Simulation summary

compound	space group	case	method	remark	result
hexagonal strontium arsenide (SrAs)	P-62m, hexagonal	O atom occupying an As lattice site, 4h site at (1/3, 2/3, 0.21)	HSE06	further charges may be stable	(+/-) charge transition level above the VBM 0.21 eV; (+/-) charge transition level below the CBM 0.45 eV
triclinic lithium vanadium fluoride (Li2V2F7)	P-1, triclinic	-	r2SCAN+U	-	ΔE_hull 72 meV/atom; ρ 3.00 g/cm³
SmCoC2	Amm2	-	r²SCAN	-	CIE 1976 lightness 66; CIE a* -2; CIELAB b* -6; chroma C* 6
tetragonal intermetallic LuMn4Al8	I4/mmm, tetragonal	-	r²SCAN	With all its spins parallel, the crystal lies 31 meV per spin above this order in r2SCAN, which is far less than in the model. So its spins don't follow the model, and none of these values can be relied on	mean atomic spin moment of manganese including its induced spin density 2.44 μB
AgPbSbS3	P21/c	-	r²SCAN	-	energy spacing of the two uppermost valence bands 0.00 eV
MgPt6Al5	C2/m	-	r²SCAN	-	44 component of the elastic stiffness tensor in Voigt notation 76.4 GPa; 55 component of the elastic stiffness tensor in Voigt notation 67.5 GPa; 66 component of the elastic stiffness tensor in Voigt notation 84.3 GPa; 15 component of the elastic stiffness tensor in Voigt notation -20.9 GPa; 25 component of the elastic stiffness tensor in Voigt notation 28.0 GPa; 35 component of the elastic stiffness tensor in Voigt notation -29.7 GPa
rhombohedral calcium bismuth sulfide (Ca2BiS)	R-3m, rhombohedral	-	r2SCAN+rVV10	-	width of the hyperbolic region 0.64 eV; mean imaginary part of the interband dielectric function from 800 to 2500 nm 4.3
Ia-3 scandium oxide (110)/P-4m2 AlGaAs2(112) [zincblende (110)] interface	-	-	r2SCAN+rVV10	-	work of separation (WoS) 0.84 J m-2; minimum interfacial distance 1.79 Å; interface dipole Δ -2.16 eV
tetragonal intermetallic Mg2WFe	P4/nmm, tetragonal	-	r²SCAN	the magnetic order is undecided	maximum on-site magnetic moment 2.96 μB; magnetization 0.42 T; absolute spin polarisation at the Fermi level 10 %; min(E_non-FM) − EFM 0.0 meV per magnetic atom
tetragonal ordered Sr0.8Ca0.2F2	I4/m, tetragonal	-	r²SCAN	-	16 component of the elastic stiffness tensor in Voigt notation 4.8 GPa
orthorhombic MgCu2SiSe2S2	Pmn21, orthorhombic	temperature: 600, bands: hse06, carriers: electrons, doping: 19	phonons at Γ and the response to a field (r2SCAN)	-	static relative permittivity supplied to AMSET 8.6; effective energy of the polar optical phonons 39 meV
tetragonal yttrium iron cobalt silicide (Y2FeCo3Si4)	P-4m2, tetragonal	-	r²SCAN	-	ωp 3.66 eV; rms band velocity at the Fermi level 4.19 ×10⁵ m/s; ρ0 × λ 16.1 ×10⁻¹⁶ Ω m²; ħω_p,min 3.33 eV; largest principal value of ωp 4.24 eV; ρλ product along the best axis 13.1 ×10⁻¹⁶ Ω m²
amorphous 48.4HfO2–41.8ZrO2–9.9Y2O3 (mol%)	-	-	r2SCAN+rVV10	a learned potential made the glass	phonon heat capacity Cv(100 K) in the harmonic approximation 0.142 J g⁻¹ K⁻¹; phonon heat capacity Cv(150 K) in the harmonic approximation 0.217 J g⁻¹ K⁻¹; phonon heat capacity Cv(200 K) in the harmonic approximation 0.275 J g⁻¹ K⁻¹; phonon heat capacity Cv(250 K) in the harmonic approximation 0.317 J g⁻¹ K⁻¹; phonon heat capacity Cv(300 K) in the harmonic approximation 0.348 J g⁻¹ K⁻¹; phonon heat capacity Cv(400 K) in the harmonic approximation 0.387 J g⁻¹ K⁻¹
orthorhombic LiCs2AsO4	Cmc21, orthorhombic	hole transport	HSE06 + spin-orbit coupling	The holes are so heavy that they may hop rather than move in bands, which the calculation assumes	Seebeck coefficient at 300 K and a carrier concentration of 1e+18 cm⁻³ 765 uV/K; Seebeck coefficient at 300 K and a carrier concentration of 1e+19 cm⁻³ 567 uV/K; Seebeck coefficient at 300 K and a carrier concentration of 1e+20 cm⁻³ 369 uV/K; Seebeck coefficient at 300 K and a carrier concentration of 1e+21 cm⁻³ 170 uV/K
hexagonal lutetium yttrium oxide (LuYO3)	P63/mmc, hexagonal	-	r²SCAN	-	magnetization M 0.00 μB per atom
orthorhombic lanthanum hafnium oxide (La2HfO5)	Pnma, orthorhombic	-	r²SCAN	-	ΔE_hull 27 meV/atom; crystal binding energy relative to isolated atoms 7.32 eV per atom; ρ 7.16 g/cm³; formation energy with SOC -3.768 eV per atom